Computed values

compound & space group & case & theory & remark & result \\
\hline
AlMg$_6$Zn & P-6m2, no. 187 & - & r2SCAN & - & CIELAB lightness L* 94; a* coordinate in CIELAB color space 0.00; b* coordinate in CIELAB colour space -1; CIELAB chroma C* 1 \\
Sc6PS5 & C2/m & (10-1) surface, ending in Sc6PS5 over Sc6PS5 & r2SCAN & - & outward relaxation of surface S atoms relative to the slab center 0.11 Å; outward relaxation of surface P atoms relative to the slab center 0.17 Å \\
RbMgRhF6 & Imma & - & r2SCAN & - & zz component of the Rb electric-field-gradient tensor in its principal axis system 0.50 ×10²¹ V/m²; EFG asymmetry (Rb) 0.86; size of the Rb NMR quadrupolar coupling C$_Q$ 1.61 MHz; maximum rubidium nuclear quadrupole resonance (NQR) frequency 0.899 MHz; zz component of the Mg electric-field-gradient tensor in its principal axis system -1.65 ×10²¹ V/m²; EFG asymmetry (Mg) 0.04 \\
In$_4$NaSe$_5$ & I4/m, no. 87 & - & r2SCAN & - & volume per atom 24 Å^3/atom \\
magnesium orthovanadate & R-3m, no. 166 & Ni incorporated on the Mg sublattice ($\mathrm{Ni_{Mg}}$) & r²SCAN with HSE06 band edges & - & trap level E$_t$ − E$_v$ (2+/+) 0.82 eV; trap depth E$_c$ − E$_t$ (2+/+) 4.16 eV; trap level E$_t$ − E$_v$ (+/0) 1.31 eV; trap depth E$_c$ − E$_t$ (+/0) 3.66 eV; trap level E$_t$ − E$_v$ (0/−) 4.32 eV \\
AuFeNi$_6$ & P4/mmm, no. 123 & - & r²SCAN with spin–orbit coupling & - & magnetic anisotropy constant K 0.63 MJ/m³; anisotropy energy E$_{ani}$ 0.052 meV per magnetic atom; magnetic anisotropy field H$_K$ 1.8 T; magnetic hardness parameter κ 0.99; theoretical maximum energy product 162 kJ/m³; magnetic polarization J (spin only) 0.90 T \\
zinc-blende beryllium telluride & - & - & revTPSS & - & elastic stiffness c33 96.1 GPa; elastic stiffness c44 49.9 GPa; elastic stiffness c66 49.9 GPa \\
ordered GeSe$_{0.875}$S$_{0.125}$ & P-1, no. 2 & - & r²SCAN+rVV10 & - & slope of ω(P) for the highest-energy phonon -0.8 cm-1/GPa; mode gamma of the highest-energy phonon -0.07; minimum mode Grüneisen parameter γ$_{min}$ (ω ≥ 50 cm-1) -0.22; bulk modulus 26 GPa \\
GaIrNb$_6$ & Pm-3, no. 200 & - & r2SCAN & - & Re ε$_r$ at 633 nm wavelength -11; dielectric loss factor ε″ at 633 nm wavelength 34 \\
InLaOP & R-3m, no. 166 & - & r2SCAN & - & E$_{hull}$ 0.0 meV atom⁻¹; cohesive energy 5.19 eV per atom; density 5.66 g/cm^3 \\
CoCrCuO$_4$ & P4$_1$22, no. 91 & T = 600 K & r²SCAN+U & - & heat-carrier mean free path (median) 16 nm; median v$_g$ (heat carriers) 3.7 km/s; median τ$_{ph}$ (heat carriers) 4.1 ps \\
MnS$_4$ZnZr & Imma, no. 74 & - & r2SCAN & - & size of the Mn NMR quadrupolar coupling C$_Q$ 18.6 MHz; maximum manganese nuclear quadrupole resonance (NQR) frequency 5.52 MHz; zz component of the Zr electric-field-gradient tensor in its principal axis system -2.94 ×10²¹ V/m²; EFG asymmetry (Zr) 0.88; size of the Zr NMR quadrupolar coupling C$_Q$ 12.5 MHz; maximum zirconium nuclear quadrupole resonance (NQR) frequency 3.38 MHz \\
scandium chromate & P-3, no. 147 & - & r2SCAN & the magnetic order is undecided & total magnetic moment per atom 0.0 Bohr magnetons per atom \\
lanthanum fluoride selenide & P6$_3$/mmc, no. 194 & - & r2SCAN & - & E$_{hull}$ 0.0 meV atom⁻¹; cohesive energy 5.79 eV per atom; density 6.18 g/cm^3 \\
AlO$_6$ScTe & P-31c, no. 163 & Mg incorporated on the Sc sublattice (MgSc), Δμ at the growth limit of lowest defect ΔH$_f$ & r²SCAN with HSE06 band edges & further charges may be stable & ΔH$_f$ (E$_F$ = E$_{VBM}$ + E$_g$/2) 0.37 eV \\
AuGa$_2$PSe$_2$ & I-4m2, no. 119 & - & PET-OMAD-S (machine-learned potential) & without LO-TO splitting & maximum zone-center phonon frequency (no LO-TO splitting) 342 1/cm \\